Experiment gives PbWO4 (I41/a) an electronic permittivity of 4.3 (single crystal, in the basal plane, 293 K, infrared reflectivity oscillator fit), a refractive index of 2.269 (stolzite, at 589 nm) and a size of the birefringence of 0.08 (stolzite, at 589 nm). DFT-PBEsol gives scheelite-type PbWO4 (initial space group I41/a) a lowest optical phonon at the zone centre (negative if imaginary) of 53.02 cm⁻¹, a mean electronic relative permittivity of 5.050, a long-wavelength refractive index (mean over directions) of 2.247 and a birefringence (extraordinary less ordinary index) of -0.071.
DFT-PBEsol predicts that AlW2Mo5 [I4/mmm, #139] has a lowest optical phonon at the zone centre (negative if imaginary) of 144.3 cm⁻¹.
DFT-r2SCAN gives Zn4SnSiO8 [I-4] a lowest optical phonon at the zone centre (negative if imaginary) of 81.27 cm⁻¹, a mean electronic relative permittivity of 3.606, a long-wavelength refractive index (mean over directions) of 1.899 and a birefringence (extraordinary less ordinary index) of -0.002.
DFT-r2SCAN predicts that MgSe [P4_2/mnm, #136] (P = 1.5 GPa) has a lowest optical phonon at the zone centre (negative if imaginary) of 13.16 cm⁻¹.
DFT-HSE06 predicts that YPtP [P-6m2, #187] has a lowest optical phonon at the zone centre (negative if imaginary) of 75.35 cm⁻¹.
DFT-PBEsol predicts that β1-Cu3Al (-0.75% strain applied along the [111] axis) has a lowest optical phonon at the zone centre (negative if imaginary) of 161.5 cm⁻¹.
PET-OMAD-S (machine-learned potential) predicts that TaRh2Al [P4/mmm, #123] has a lowest optical phonon at the zone centre (negative if imaginary) of 126.2 cm⁻¹.
DFT-r2SCAN predicts that CaLuSeS [P4mm, #99] has a lowest optical phonon at the zone centre (negative if imaginary) of 55.16 cm⁻¹.
DFT-PBEsol predicts that MgPtPd2 [P4/mmm, #123] ((001) biaxial strain, ε = +1%) has a lowest optical phonon at the zone centre (negative if imaginary) of 126.4 cm⁻¹.
DFT (LDA) predicts that TiSTe [C2/m, #12] has a lowest optical phonon at the zone centre (negative if imaginary) of 95.06 cm⁻¹.
DFT-PBEsol predicts that L21 TaFe2Al (P = 8 GPa) has a lowest optical phonon at the zone centre (negative if imaginary) of 228.6 cm⁻¹, a mean lattice thermal conductivity at 300 K of 36.34 W/(m K) and a mean lattice thermal conductivity at 300 K with a single isotope of each element of 36.70 W/(m K).
DFT-PBEsol predicts that FeB-type MnB [Pnma, #62] has a lowest optical phonon at the zone centre (negative if imaginary) of 239.4 cm⁻¹.
PBEsol+D3(BJ) gives α-nitrogen (N) (remark: doubtful: the result may have an error that comes from the set-up or the analysis) a lowest optical phonon at the zone centre (negative if imaginary) of -42.23 cm⁻¹.
MACE-MPA-0 (machine-learned potential) gives In2Ga5Sb7 [R3m] a lowest optical phonon at the zone centre (negative if imaginary) of 22.45 cm⁻¹.
DFT-PBEsol gives MgScNO [P4/mmm, #123] a lowest optical phonon at the zone centre (negative if imaginary) of 248.6 cm⁻¹, a mean lattice thermal conductivity at 300 K of 25.76 W/(m K), a lattice thermal conductivity across the c axis at 300 K of 26.30 W/(m K), a lattice thermal conductivity along the c axis at 300 K of 24.67 W/(m K) and a mean lattice thermal conductivity at 300 K with a single isotope of each element of 26.45 W/(m K).
DFT-HSE06 predicts that Li4HF3 [Pm-3m] has a lowest optical phonon at the zone centre (negative if imaginary) of 243.4 cm⁻¹.
DFT-r2SCAN gives Pd2Co3In3 [P-62m, #189] a lowest optical phonon at the zone centre (negative if imaginary) of 64.64 cm⁻¹.
DFT-PBEsol gives Li3SbSe3S [Cm, #8] a lowest optical phonon at the zone centre (negative if imaginary) of 51.64 cm⁻¹.
SOGGA11 gives AgIn2AsS2 [I-4m2] (at 2 GPa) a lowest optical phonon at the zone centre (negative if imaginary) of 36.68 cm⁻¹.
r2SCAN+rVV10 predicts that MoSSe [P21/m] has a lowest optical phonon at the zone centre (negative if imaginary) of 131.7 cm⁻¹.
DFT-r2SCAN gives LaMn2SbAs [Cmcm, #63] (remark: doubtful) a lowest optical phonon at the zone centre (negative if imaginary) of 63.26 cm⁻¹.
PET-MAD-S 1.6+D3(BJ) (machine-learned potential) predicts that InGaSTe [P-3m1, #164] ((0001) biaxial strain, ε = -1.5%) has a lowest optical phonon at the zone centre (negative if imaginary) of 20.66 cm⁻¹.
rigid-ion Morse (force field) predicts that BaSrZr2O6 [R3m] (remark: doubtful) has a lowest optical phonon at the zone centre (negative if imaginary) of -68.02 cm⁻¹.
DFT-r2SCAN predicts that Fe4Al3 [I4/mmm, #139] (+4.5% strain along [001], no Poisson relaxation) has a lowest optical phonon at the zone centre (negative if imaginary) of 120.5 cm⁻¹.